## GeTe2 in I-42d
r²SCAN+rVV10 results
specific heat (300 K): 0.220 J/(g K)

## Ni5 O15 Sr6 in R32
r²SCAN+U results
specific heat (300 K): 0.488 J/(g K)